Simulation summary

Formula; Symmetry; System; Functional; Result
As1 Cd1 In1 S1; R3m; S on the As site; r2SCAN+rVV10 with HSE06 band edges; "transition level ε(0/+) measured from the VBM 0.91 eV; transition level ε(0/+) measured down from the CBM 0.01 eV"
C5 Hf1 Ti5; C2/m; -; r²SCAN; "mean Bader effective charge QB of Hf 2.02 e; mean Bader effective charge QB of Ti 1.57 e; mean Bader effective charge QB of C -1.97 e"
ScAgS2; P-421m; on the lattice of ScAgSe2; DD-r2SCANH; calculated smallest direct gap 1.736 eV
Mg2 Sb2 Sr1; P3̄m1; substitutional Pr impurity at the Sr site; r2SCAN+rVV10 with HSE06 band edges; "number of unpaired spins in the +1 charge state (4f electrons not counted) 0.00; number of unpaired spins in the 0 charge state (4f electrons not counted) 1"